Computed values

crystal; space group; theory; magnetic moment per atom [Bohr magnetons per atom]
TcPt3; I4/mmm; DFT-r2SCAN; 0.00